Calculated properties

Q: What does r²SCAN+rVV10 give for STe$_2$Y (Cmcm)?
A: The S 3p-band center vs. E$_F$ (occupied states) is -3.31 eV.

Q: What does r2SCAN give for Ag$_3$NpSe$_4$ (C2/m)?
A: The Se 4p-band center vs. E$_F$ (occupied states) is -2.99 eV.

Task: estimate the r²SCAN+rVV10 result for LiCeSb2 (P4/nmm).
Answer: Sb 5p-band center vs. E$_F$ (occupied states) -2.24 eV

Q: What does r2SCAN give for SmAgAs2 (P4/nmm)?
A: The As 4p-band center vs. E$_F$ (occupied states) is -2.61 eV.

Q: What does r²SCAN+rVV10 give for Cd$_2$K$_2$PuTe$_4$ (C2/m)?
A: The Pu 5f-band center vs. E$_F$ (occupied states) is -0.60 eV, the number of electrons in occupied 5s states per Te atom is 1.8, the Te 5s-band center vs. E$_F$ (occupied states) is -12.26 eV, the number of electrons in occupied 5p states per Te atom is 4.9 and the Te 5p-band center vs. E$_F$ (occupied states) is -3.63 eV.